Calculated properties

orthorhombic Y6Pt2In [Immm] by DFT-r2SCAN => mean Bader charge (Y) 1.23 e, mean Bader charge (Pt) -2.54 e, mean Bader charge (In) -2.31 e
tetragonal KGdSe4 [P4/nbm] by r2SCAN+rVV10 => mean Bader charge (K) 0.81 e, mean Bader charge (Gd) 1.82 e, mean Bader charge (Se) -0.66 e
tetragonal NaCd2AlO4 [I-42m] by DFT-r2SCAN => mean Bader charge (Na) 0.87 e, mean Bader charge (Cd) 1.21 e, mean Bader charge (Al) 2.55 e, mean Bader charge (O) -1.46 e
cubic Cs2LiTlF6 [Fm-3m] by DFT-r2SCAN => mean Bader charge (Cs) 0.92 e, mean Bader charge (Li) 0.94 e, mean Bader charge (Tl) 1.88 e, mean Bader charge (F) -0.78 e
orthorhombic Gd2FeSbO7 [Imma] by r2SCAN+U => mean Bader charge (Gd) 2.19 e, mean Bader charge (Fe) 1.96 e, mean Bader charge (Sb) 3.07 e, mean Bader charge (O) -1.34 e
tetragonal Mg2IrCu [P4/mmm] by DFT-r2SCAN => mean Bader charge (Mg) 1.59 e, mean Bader charge (Ir) -2.06 e, mean Bader charge (Cu) -1.12 e
rhombohedral Hf4C2Bi [R-3m] by DFT-r2SCAN => mean Bader charge (Hf) 1.37 e, mean Bader charge (C) -2.29 e, mean Bader charge (Bi) -0.89 e
orthorhombic SrPt5Ga3 [Cmcm] by DFT-r2SCAN => mean Bader charge (Sr) 1.50 e, mean Bader charge (Pt) -0.72 e, mean Bader charge (Ga) 0.70 e
tetragonal In2PoSe2 [I4_1md] by r2SCAN+rVV10 => mean Bader charge (In) 0.95 e, mean Bader charge (Po) -0.37 e, mean Bader charge (Se) -0.76 e
orthorhombic Fe2PaF11 [Ibam] by r2SCAN+U => mean Bader charge (Fe) 2.19 e, mean Bader charge (Pa) 3.36 e, mean Bader charge (F) -0.70 e
tetragonal Y2ScP3 [I4/mmm] by DFT-r2SCAN => mean Bader charge (Y) 1.84 e, mean Bader charge (Sc) 1.75 e, mean Bader charge (P) -1.81 e
tetragonal LaIr2GeAs [P4/nmm] by DFT-r2SCAN => mean Bader charge (La) 1.64 e, mean Bader charge (Ir) -0.91 e, mean Bader charge (Ge) 0.25 e, mean Bader charge (As) -0.07 e
rhombohedral Mg4Au3As [R-3m] by DFT-r2SCAN => mean Bader charge (Mg) 1.62 e, mean Bader charge (Au) -1.58 e, mean Bader charge (As) -1.75 e
cubic Ga3Ge [Pm-3m] by DFT-r2SCAN => mean Bader charge (Ga) 0.08 e, mean Bader charge (Ge) -0.23 e
hexagonal ScRuGa [P-62m] by DFT-r2SCAN => mean Bader charge (Sc) 1.57 e, mean Bader charge (Ru) -1.10 e, mean Bader charge (Ga) -0.47 e
trigonal KMnSbI6 [P312] by r2SCAN+U+rVV10 => mean Bader charge (K) 0.83 e, mean Bader charge (Mn) 1.23 e, mean Bader charge (Sb) 1.09 e, mean Bader charge (I) -0.52 e